Calculated properties

Crystal & Symmetry & Method & Result \\
\hline
beta-gallium monoselenide & - & PBE+D3(BJ) & cell volume (Z = 4) 197.2 Å³ \\
W4Te5S3 & #8 & r²SCAN+rVV10 & volume of the unit cell 551.2 Å³; number of formula units Z 2 \\
TiNb7N8 & #47 & PBEsol & unit cell volume 165.6 Å³; number of formula units Z 1 \\
EuCr2As2 & #139 & r2SCAN & volume of the conventional unit cell 199.8 Å³; number of atoms in the cell 10 \\
Li5ReN4 & #59 & r2SCAN & unit cell volume 214.8 Å³; number of atoms in the cell 20; volume per atom 10.74 Å³ \\
KIr3Te8 & #2 & r2SCAN & unit cell volume (24 atoms) 715.7 Å³; volume per atom 29.82 Å³ \\
Ca2RuZnO6 & #87 & HSE06 & unit cell volume 227.9 Å³; number of formula units Z 2; volume per atom 11.39 Å³ \\
K3BAs2 & #15 & r2SCAN & cell volume (Z = 4) 744.2 Å³ \\
HgTl2C2 & #164 & rev-vdW-DF2 & volume of the unit cell (Z = 1) 94.05 Å³ \\
Hg7SeSTe5 & #8 & Stillinger-Weber (force field) & cell volume V (Z = 2) 881.7 Å³; volume per atom 31.49 Å³ \\
ordered In0.5Ga0.5AlS3 & #146 & PBE & cell volume (hexagonal axes, 30 atoms) 573.1 Å³ \\
RhSn4 & P4/nbm & PBEsol & cell volume 227.2 Å³; number of atoms in the cell 10 \\
Na2ZnGe2Se6 & #140 & r²SCAN-L & cell volume V 1162 Å³; number of formula units Z 4; volume per atom 26.40 Å³ \\
Sr2NiCu & #160 & r2SCAN & unit cell volume (hexagonal axes, 12 atoms) 359.3 Å³; volume per atom 29.94 Å³ \\
TiMoN2 & #166 & PBE & unit cell volume (hexagonal axes) 118.0 Å³; number of formula units Z 3 \\
Y4ZnTe3 & Cmmm & r²SCAN+rVV10 & conventional cell volume (16 atoms) 451.0 Å³; volume per atom 28.19 Å³ \\
LiGa3 & Pm-3m & PBE & unit-cell volume (4 atoms) 68.12 Å³ \\
yavapaiite-type BaGeP2O8 & - & MACE-MPA-0 (machine-learned potential) & unit cell volume 330.1 Å³; number of formula units Z 2; volume per atom 13.75 Å³ \\
GeSiO4 & #65 & PBE & unit cell volume 106.4 Å³; number of formula units Z 2 \\
KRbMg2Sb2 & #99 & PET-OMAD-S (machine-learned potential) & unit cell volume 192.8 Å³; number of formula units Z 1 \\
Y3Rh2Ag & #123 & r2SCAN & unit cell volume (6 atoms) 127.4 Å³; volume per atom 21.24 Å³ \\
H5PCl2 & #44 & HSE06+D3(BJ) & volume of the unit cell 286.6 Å³; number of formula units Z 2 \\
NbSe2Br2 & C2/m & r2SCAN & conventional cell volume 548.6 Å³; number of atoms in the cell 20 \\
Pb2NbTiO6 & #123 & r2SCAN & cell volume (10 atoms) 128.1 Å³; volume per atom 12.81 Å³ \\